Simulation summary

## barium silver scandium selenide BaAg2ScSe4 (space group I222)
r2SCAN+rVV10 results
cell volume: 423.7 Å³
number of formula units Z: 2
volume per atom: 26.48 Å³

## NbCo intermetallic (space group Pm-3m)
LDA results
conventional cell volume: 27.03 Å³
number of formula units Z: 1